First-principles data

Q: What does r2SCAN give for Mo3Ta3N4 in P4mm?
A: The electrons per atom (filled shells, Ta 5d) is 3.3, the band centre from the Fermi level (filled shells, Ta 5d) is -4.18 eV, the electrons per atom (filled shells, Mo 4d) is 4.9, the band centre from the Fermi level (filled shells, Mo 4d) is -3.04 eV, the electrons per atom (filled shells, N 2p) is 4.1 and the band centre from the Fermi level (filled shells, N 2p) is -6.17 eV.

Q: What does HSE06 give for the (11-20) face of ordered Mg0.2Zn0.8O in P3m1 (MgZn4O5-terminated, with MgZn4O5 beneath, from the bulk band edges)?
A: The surface ionization energy is 6.7 eV.

Task: estimate the r²SCAN with spin–orbit coupling result for CrSrCsO4 in P21/m.
Answer: orbital moments (spins along [0.18 0 1], Cr) -0.009 μB and orbital moments (spins along b, Cr) -0.007 μB

Task: estimate the AM05 result for Fe3N2 in Pnma.
Answer: net moment 1.3 μB per atom

Q: What does r²SCAN+U give for Ni4O(PO4)2 in P-1?
A: The energy above hull is 41 meV/atom and the density is 4.47 g/cm³.

Task: estimate the r²SCAN+rVV10 with HSE06 band edges result for α-AlAsO4 (01-12) covered by orthorhombic ScAlO3 (100).
Answer: valence offset (film less substrate) -0.27 eV and conduction offset (film less substrate) 0.04 eV

Task: estimate the HSE06 result for CuCo2As2O8 in P-1.
Answer: calculated band gap 3.2 eV

Q: What does r²SCAN+rVV10 give for P63/mmc V2AlC(0001) on C2/c CaAl4O7(11-1)?
A: The shortest distance across is 2.01 Å and the interface dipole is 0.46 eV.

Q: What does r²SCANh give for Be4NaP3 in R-3m?
A: The volume is 14 Å³ per atom.

Task: estimate the HSE06 result for a platinum substitutional on silicon in non-crystalline La2Si2O7 (remark: this method missed its lab check; a learned potential made the glass).
Answer: standard deviation over sites of the vertical level above valence band (charge 0 to -1) 1.00 eV, standard deviation over sites of the vertical level above valence band (charge -1 to 0) 0.26 eV, standard deviation over sites of the vertical level above valence band (charge -1 to -2) 0.43 eV, standard deviation over sites of the vertical level above valence band (charge -2 to -1) 0.31 eV and standard deviation over sites of the vertical level above valence band (charge -3 to -2) 0.60 eV

Task: estimate the r2SCAN result for Sr2IrCd in Cm (+2.25% biaxial strain in the (001) plane, other dimensions held) (remark: without LO-TO splitting).
Answer: top optical phonon 158 cm⁻¹

Task: estimate the r2SCAN result for a neutral fluorine monovacancy in Al2CuSi2O7F2 in Pnma (at the F-rich extreme).
Answer: unrelaxed formation energy 6.41 eV

Q: What does r²SCAN+rVV10 give for NpPtRbS3 in Cmcm?
A: The plasma frequency is 1.45 eV, the rms Fermi velocity is 2.74 ×10⁵ m/s, the resistivity times mean free path is 68.3 ×10⁻¹⁶ Ω m², the lowest plasma frequency is 0.04 eV, the highest plasma frequency is 2.37 eV and the resistivity times mean free path along best axis is 25.9 ×10⁻¹⁶ Ω m².

Q: What does r²SCAN+rVV10 give for C18H16CdN14O2 in P-1?
A: The elastic constant (C45) is 8.2 GPa, the elastic constant (C46) is 3.8 GPa and the elastic constant (C56) is 1.0 GPa.

Task: estimate the r2SCAN result for MoPt3 in Pmmn.
Answer: nearest neighbours (Mo–Pt) 2.73 Å and nearest neighbours (Pt–Pt) 2.73 Å

Q: What does r²SCAN+rVV10 give for C16H22CdN4O8 in P-1?
A: The bulk modulus is 25 GPa.